First-principles data

CaIr2Al4 (Pnma, No. 62) by DFT-r2SCAN => E above hull 127 meV per atom, energy of cohesion 5.12 eV per atom, density of states at the Fermi energy 0.47 per eV per atom, band-structure Sommerfeld coefficient γ_band 7.77 mJ/(mol K²), crystal density 7.29 g/cm³, SOC-corrected formation energy -0.723 eV per atom
Ba5Rh2Au (I4/mcm, No. 140) by DFT-r2SCAN => E above hull 12 meV per atom, energy of cohesion 3.42 eV per atom, density of states at the Fermi energy 0.81 per eV per atom, band-structure Sommerfeld coefficient γ_band 15.28 mJ/(mol K²), crystal density 6.60 g/cm³, SOC-corrected formation energy -0.353 eV per atom
WMoRu6 (P-6m2, No. 187) by PBEsol+DMFT => γ 22.944 mJ/(mol K²)
tetragonal platinum monosulfide (PtS) by DFT-r2SCAN => mean linear thermal expansivity at 300 K 3.897 ppm/K, heat-capacity-weighted average of the mode Grüneisen parameters at 300 K 0.830, constant-pressure heat capacity at 300 K 43.32 J/(mol K), S_298.15 55.94 J/(mol K) [experiment: heat capacity 43.4 J/(mol K) (cooperite (B17), 298 K), standard entropy 55.1 J/(mol K) (cooperite, 298.15 K)]